Calculated properties

formula; symmetry; method; result; measured
AuCl6F2; P-1; r2SCAN+rVV10; "E above hull 44 meV atom⁻¹; cohesive energy 1.99 eV/atom; DOS at the Fermi level 0.50 per eV per atom; band value of the electronic specific heat coefficient 10.71 mJ/(mol K²); calculated density 3.72 g/cm^3; spin-orbit-corrected formation energy per atom -0.503 eV/atom"; -
Al2MnNb6; P-62m; r²SCAN; "E above hull 120 meV atom⁻¹; cohesive energy 5.56 eV/atom; DOS at the Fermi level 0.75 per eV per atom; band value of the electronic specific heat coefficient 15.84 mJ/(mol K²); calculated density 7.23 g/cm^3"; -
Hf4RuZn3; P4/mmm; r²SCAN; "E above hull 22 meV atom⁻¹; cohesive energy 4.90 eV/atom; DOS at the Fermi level 0.27 per eV per atom; band value of the electronic specific heat coefficient 5.12 mJ/(mol K²); calculated density 12.03 g/cm^3; spin-orbit-corrected formation energy per atom -0.382 eV/atom"; -
LiTa2Te4; C2/m; r2SCAN+rVV10; "E above hull 3 meV atom⁻¹; cohesive energy 4.63 eV/atom; DOS at the Fermi level 0.32 per eV per atom; band value of the electronic specific heat coefficient 5.32 mJ/(mol K²); calculated density 8.46 g/cm^3; spin-orbit-corrected formation energy per atom -0.579 eV/atom"; -
Bi4La5Sb; I4/m; r2SCAN+rVV10; "E above hull 1 meV atom⁻¹; cohesive energy 4.76 eV/atom; DOS at the Fermi level 0.07 per eV per atom; band value of the electronic specific heat coefficient 1.7 mJ/(mol K²); calculated density 7.61 g/cm^3; spin-orbit-corrected formation energy per atom -1.343 eV/atom"; -
HfNb2P; Cmcm; r²SCAN; "E above hull 1 meV atom⁻¹; cohesive energy 6.50 eV/atom; DOS at the Fermi level 0.40 per eV per atom; band value of the electronic specific heat coefficient 3.76 mJ/(mol K²); calculated density 9.41 g/cm^3; spin-orbit-corrected formation energy per atom -0.847 eV/atom"; -
BCCoSc; P4/nmm; r²SCAN; "E above hull 35 meV atom⁻¹; cohesive energy 6.13 eV/atom; DOS at the Fermi level 0.43 per eV per atom; band value of the electronic specific heat coefficient 4.04 mJ/(mol K²); calculated density 4.91 g/cm^3"; -
Ca2Ni3Si4Zn; P-4m2; r²SCAN; "E above hull 26 meV atom⁻¹; cohesive energy 4.39 eV/atom; DOS at the Fermi level 0.43 per eV per atom; band value of the electronic specific heat coefficient 10.1 mJ/(mol K²); calculated density 4.67 g/cm^3"; -
HfTaC2; P4/mmm; r²SCAN; "E above hull 27 meV atom⁻¹; cohesive energy 8.29 eV/atom; DOS at the Fermi level 0.26 per eV per atom; band value of the electronic specific heat coefficient 2.40 mJ/(mol K²); calculated density 13.59 g/cm^3; spin-orbit-corrected formation energy per atom -0.901 eV/atom"; Ta0.5Hf0.5C (alloy, rock salt, Fm-3m): density = 13.6 g/cm³ (X-ray diffraction)
BiPuO4; I41/amd; r2SCAN+U; "E above hull 69 meV atom⁻¹; DOS at the Fermi level 0.26 per eV per atom; band value of the electronic specific heat coefficient 3.66 mJ/(mol K²); calculated density 10.76 g/cm^3; density of states at the Fermi level with spin-orbit coupling 0.27 per eV per atom"; -
TlFeHfS3; Cmcm; r²SCAN; "E above hull 35 meV atom⁻¹; cohesive energy 4.76 eV/atom; DOS at the Fermi level 0.21 per eV per atom; band value of the electronic specific heat coefficient 3.00 mJ/(mol K²); calculated density 6.86 g/cm^3; spin-orbit-corrected formation energy per atom -1.068 eV/atom"; -
La2Pd4SiSn3; P-4m2; r²SCAN; "E above hull 50 meV atom⁻¹; cohesive energy 4.71 eV/atom; DOS at the Fermi level 0.54 per eV per atom; band value of the electronic specific heat coefficient 12.8 mJ/(mol K²); calculated density 8.31 g/cm^3; spin-orbit-corrected formation energy per atom -0.833 eV/atom"; -
MnPd15Zn4; P4/mmm; r²SCAN; "E above hull 41 meV atom⁻¹; cohesive energy 3.86 eV/atom; DOS at the Fermi level 0.99 per eV per atom; band value of the electronic specific heat coefficient 46.6 mJ/(mol K²); calculated density 10.89 g/cm^3"; -
Al4Pd8Y; I4/mmm; r²SCAN; "E above hull 82 meV atom⁻¹; cohesive energy 4.79 eV/atom; DOS at the Fermi level 0.38 per eV per atom; band value of the electronic specific heat coefficient 11.7 mJ/(mol K²); calculated density 8.56 g/cm^3"; -
BaSb3Zn3; R-3; r2SCAN+rVV10; "E above hull 108 meV atom⁻¹; cohesive energy 2.62 eV/atom; DOS at the Fermi level 0.33 per eV per atom; band value of the electronic specific heat coefficient 5.39 mJ/(mol K²); calculated density 5.68 g/cm^3; spin-orbit-corrected formation energy per atom -0.389 eV/atom"; -
CaYPdPt; Amm2; r²SCAN; "E above hull 20 meV atom⁻¹; cohesive energy 4.99 eV/atom; DOS at the Fermi level 0.42 per eV per atom; band value of the electronic specific heat coefficient 3.96 mJ/(mol K²); calculated density 7.94 g/cm^3; spin-orbit-corrected formation energy per atom -0.965 eV/atom"; -